Calculated properties

We ran r²SCAN on Ba3InSb2O9 (P-3m1, no. 164) and found that its principal EFG component Vzz at the In site is -1.00 ×10²¹ V/m², its (Vxx − Vyy)/Vzz at the In site is 0.00, its absolute value of the nuclear quadrupole coupling constant of indium is 18.7 MHz, its highest nuclear quadrupole resonance frequency of indium is 3.11 MHz, its principal EFG component Vzz at the Sb site is -1.06 ×10²¹ V/m² and its (Vxx − Vyy)/Vzz at the Sb site is 0.00.
We ran r2SCAN+rVV10 on SrYSe2 (R-3m, no. 166) and found that its principal EFG component Vzz at the Sr site is -1.23 ×10²¹ V/m², its (Vxx − Vyy)/Vzz at the Sr site is 0.00, its absolute value of the nuclear quadrupole coupling constant of strontium is 9.11 MHz, its highest nuclear quadrupole resonance frequency of strontium is 1.52 MHz, its principal EFG component Vzz at the Y site is 0.09 ×10²¹ V/m² and its (Vxx − Vyy)/Vzz at the Y site is 0.00.